Calculated properties

| compound | space group | functional | remark | total spin moment per formula unit [μB] |
|---|---|---|---|---|
| Cs2PdAs2 | Cmcm | r2SCAN+rVV10 | - | 0.00 |
| LaCeCl6 | P-6 | HSE06+D3(BJ) | another spin order may be lower | 1.00 |
| CdIn4As4Se | R3m | r2SCAN meta-GGA | - | 0.00 |
| VO2 | Fm-3m | r2SCAN+rVV10 | another spin order may be lower | 1.00 |
| AgSbS | Pnma | r2SCAN meta-GGA | - | 0.00 |
| FeAu3 | Pm-3m | WC | not the ground state | 3.13 |
| Fe6InGe | P4/mmm | HSE06 hybrid DFT | doubtful: it relaxed to a cell whose proportions differ from the given one's by over 8%; another spin order may be lower | 17.75 |
| Pu4S3OF4 | I-42m | HSE06 hybrid DFT | another spin order may be lower | 20.00 |